First-principles data

PBEsol gives Pd6AuLi [P4/mmm, tetragonal] a conventional cell volume of 116.2 Å³, a number of formula units Z of 1 and a volume per atom of 14.52 Å³.
PBE+U predicts that Eu2PdGa10 [I4/mmm] has a cell volume of 532.7 Å³, a number of formula units Z of 2 and a volume per atom of 20.49 Å³.
r²SCAN gives Ga2Al3O8 [C2/m, monoclinic] a volume of the unit cell of 253.0 Å³ and a number of atoms in the cell of 26.
MACE-MPA-0 (machine-learned potential) predicts that rutile osmium dioxide has a unit cell volume (6 atoms) of 65.24 Å³.
PBEsol gives VNiSi [Imma, orthorhombic] a cell volume V (Z = 4) of 138.4 Å³.
PET-OMat-S (machine-learned potential) predicts that Ti6SnGePt [P-6, hexagonal] has a volume of the unit cell of 157.4 Å³ and a number of atoms in the cell of 9.
SOGGA11 predicts that BaGeAsP [I2_12_12_1, orthorhombic] has a conventional cell volume of 431.1 Å³, a number of atoms in the cell of 16 and a volume per atom of 26.94 Å³.
HSE06 gives AgNa2VSe4 [I-42m, tetragonal] a unit-cell volume (Z = 2) of 404.7 Å³ and a volume per atom of 25.29 Å³.
optB88-vdW predicts that cubic tin telluride has a volume of the conventional unit cell of 263.8 Å³ and a number of formula units Z of 4.
PBE gives TaNb3O10 [Pm, monoclinic] a unit-cell volume of 249.3 Å³ and a number of formula units Z of 1.
r²SCAN predicts that PtCu2Al3 [P4/mmm, tetragonal] has a conventional cell volume of 81.05 Å³, a number of atoms in the cell of 6 and a volume per atom of 13.51 Å³.
SevenNet-0 (machine-learned potential) predicts that LaWO4 [C2/c, monoclinic] has a volume of the conventional unit cell (Z = 4) of 341.3 Å³ and a volume per atom of 14.22 Å³.
r²SCAN predicts that Sr2Sb [P-62m] has a volume of the unit cell (9 atoms) of 337.5 Å³ and a volume per atom of 37.50 Å³.
r2SCANh gives titanium dioxide-II a unit-cell volume (12 atoms) of 121.4 Å³.
r²SCAN predicts that Ge4SSeTe2 [R3m, rhombohedral] has a cell volume V (hexagonal axes, 24 atoms) of 680.3 Å³ and a volume per atom of 28.35 Å³.
r²SCAN gives LiCa2FeN2 [I-42m, tetragonal] a unit cell volume of 374.4 Å³, a number of formula units Z of 4 and a volume per atom of 15.60 Å³.